When Ag₆BrF₇ in R3, No. 146 is calculated with r²SCAN, the average net Bader charge per Ag atom is 0.88 e, the average net Bader charge per Br atom is -0.23 e and the average net Bader charge per F atom is -0.72 e.
When LiTiVSe₄ in Cm, No. 8 is calculated with r²SCAN, the average net Bader charge per Li atom is 0.90 e, the average net Bader charge per Ti atom is 1.73 e, the average net Bader charge per V atom is 1.40 e and the average net Bader charge per Se atom is -1.01 e.
When Rb₂SiOS₂ in C2/m, No. 12 is calculated with r2SCAN+rVV10, the average net Bader charge per Rb atom is 0.83 e, the average net Bader charge per Si atom is 2.99 e, the average net Bader charge per O atom is -1.69 e and the average net Bader charge per S atom is -1.48 e.
When X1-erbium oxyorthosilicate is calculated with r²SCAN, the average net Bader charge per Er atom is 2.24 e, the average net Bader charge per Si atom is 3.31 e and the average net Bader charge per O atom is -1.56 e.
When Y₄CuGa₃ in P4/mmm, No. 123 is calculated with r²SCAN, the average net Bader charge per Y atom is 1.49 e, the average net Bader charge per Cu atom is -1.26 e and the average net Bader charge per Ga atom is -1.56 e.
We ran r²SCAN on YCu₂Al₅ in Immm, No. 71 and found that its average net Bader charge per Y atom is 1.66 e, its average net Bader charge per Cu atom is -3.01 e and its average net Bader charge per Al atom is 0.87 e.
When Au₂ZnGa₂ in P6₃/mmc, No. 194 is calculated with r²SCAN, the average net Bader charge per Au atom is -0.86 e, the average net Bader charge per Zn atom is 0.57 e and the average net Bader charge per Ga atom is 0.57 e.
When Cs₂OsO₂Cl₄ in I4/mmm, No. 139 is calculated with r2SCAN+rVV10, the average net Bader charge per Cs atom is 0.89 e, the average net Bader charge per Os atom is 2.14 e, the average net Bader charge per O atom is -0.82 e and the average net Bader charge per Cl atom is -0.57 e.
When Pd₁₄PtZn in Amm2, No. 38 is calculated with r²SCAN, the average net Bader charge per Pd atom is -0.02 e, the average net Bader charge per Pt atom is -0.32 e and the average net Bader charge per Zn atom is 0.64 e.
We ran r2SCAN+rVV10 on BaMg₂P₂ in Fddd, No. 70 and found that its average net Bader charge per Ba atom is 1.38 e, its average net Bader charge per Mg atom is 1.60 e and its average net Bader charge per P atom is -2.29 e.
We ran r²SCAN on Ag6InO8Cl in Fm-3m and found that its average net Bader charge per Ag atom is 1.05 e, its average net Bader charge per In atom is 1.97 e, its average net Bader charge per Cl atom is -0.76 e and its average net Bader charge per O atom is -0.94 e.
When Ba2Pd4GaAs3 in P-4m2 is calculated with r²SCAN, the average net Bader charge per Ba atom is 1.28 e, the average net Bader charge per Pd atom is -0.42 e, the average net Bader charge per Ga atom is 0.32 e and the average net Bader charge per As atom is -0.40 e.
When C₈H₆N₂O in P2₁/c, No. 14 is calculated with r2SCAN+rVV10, the average net Bader charge per C atom is 0.20 e, the average net Bader charge per H atom is 0.16 e, the average net Bader charge per O atom is -0.75 e and the average net Bader charge per N atom is -0.91 e.
We ran r²SCAN on HfZrRh4Zn2 in P4/mmm and found that its average net Bader charge per Hf atom is 1.74 e, its average net Bader charge per Zr atom is 1.71 e, its average net Bader charge per Rh atom is -0.98 e and its average net Bader charge per Zn atom is 0.24 e.
We ran r²SCAN on NiPt₃Al in Cmcm, No. 63 and found that its average net Bader charge per Ni atom is 0.31 e, its average net Bader charge per Pt atom is -0.84 e and its average net Bader charge per Al atom is 2.21 e.
We ran r²SCAN on Ti₃CN₂ in Immm, No. 71 and found that its average net Bader charge per Ti atom is 1.84 e, its average net Bader charge per C atom is -1.93 e and its average net Bader charge per N atom is -1.79 e.